At the r²SCAN+U level, TaMoO5 (C2/c, #15) shows an E_form of -2.53 eV atom⁻¹. According to DFT-r2SCAN, LiAc2BiO6 (P21/c, #14) has an electron occupation of the 5f subshell per actinium atom of 0.4, a mean energy of the filled actinium 5f states measured from the valence band edge of -1.69 eV, an electron occupation of the 2p subshell per oxygen atom of 4.9 and a mean energy of the filled oxygen 2p states measured from the valence band edge of -1.46 eV. According to DFT-r2SCAN, La4Bi2O9 (P1, #1) has a largest electro-optic tensor element rij of 9.62 pm/V, a max. electro-optic FOM (n³r) of 81.7 pm/V and a largest n³r divided by the dielectric constant along the field of 4.19 pm/V. At the DFT-r2SCAN level, MoPt12Al3 (P4/mmm, #123) shows an average Bader volume of Mo of 12.0 Å³, an average Bader volume of Pt of 17.5 Å³ and an average Bader volume of Al of 5.4 Å³. At the DFT-r2SCAN level, Zr3Au2Zn7 (R-3m, #166) shows a net spin moment μS from a spin-orbit calculation of 2.25 μB per formula unit. According to DFT-r2SCAN, CaNiGeSi (Cmcm) has a λ at the reflectance dip of 520 nm and a reflectivity at the dip of 38 %. According to r²SCAN+rVV10 with HSE06 band edges, cubic CdS(100) with a tetragonal SnO(001) overlayer has a barrier height for holes going from SnO to CdS of 1.01 eV and a barrier height for electrons going from CdS to SnO of -0.858 eV. At the r²SCAN+rVV10 level, P63/mmc Ti2AlC(0001) on I4/mcm AgAuF4(110) (remark: this method failed a lab check: work of separation) shows a work of separation of 7.15 J m-2.